First-principles data

Crystal	Symmetry	Method	Result
Li₅Fe₂Si₂O₉	P1̄	r²SCAN+U	unit cell volume 146.3 Å³; number of atoms in the cell 18
Gd₂TeO₆	P2₁2₁2₁	DFT (r2SCAN)	unit cell volume (Z = 4) 492.1 Å³; volume per atom 13.67 Å³
Pb	I4/mmm	DFT (r2SCAN)	unit cell volume 62.25 Å³; number of atoms in the cell 2; volume per atom 31.13 Å³
CaNpZrO₆	P3̄1c	r²SCAN+U	unit cell volume (18 atoms) 260.8 Å³
BeHgSn2As4	I-42m	DFT (r2SCAN)	unit cell volume (16 atoms) 400.6 Å³
Cu₃AuN	Pm3̄m	optB88-vdW	unit cell volume (Z = 1) 61.87 Å³; volume per atom 12.37 Å³
KBiF₄	P4/mmm	DFT (r2SCAN)	unit cell volume 98.16 Å³; number of formula units Z 1
NbPtS₂Se₂	P2/m	PBE+D3(BJ)	unit cell volume (Z = 1) 122.3 Å³; volume per atom 20.38 Å³
HgBiSb	P3m1	hybrid DFT (HSE06)	unit cell volume 96.15 Å³; number of formula units Z 1
AuAg₂Zn	P4/mmm	optB88-vdW	unit cell volume (Z = 1) 67.83 Å³; volume per atom 16.96 Å³
In₂SbAlAs₄	R3m	DFT (r2SCAN)	unit cell volume (hexagonal axes) 672.8 Å³; number of atoms in the cell 24
NaAuO₂	Cmcm	DFT-PBE	unit cell volume 259.0 Å³; number of atoms in the cell 16
YbSbO₄	Pnc2	hybrid DFT (HSE06)	unit cell volume 149.5 Å³; number of atoms in the cell 12
AgCuIn₂Te₂S₂	Fmm2	DFT (r2SCAN)	unit cell volume (32 atoms) 868.8 Å³
Cu₂O(SeO₄)	C2/c	DFT (r2SCAN)	unit cell volume 369.9 Å³; number of formula units Z 4; volume per atom 11.56 Å³
Hf₄TiN₅	I4/m	DFT (r2SCAN)	unit cell volume 225.0 Å³; number of formula units Z 2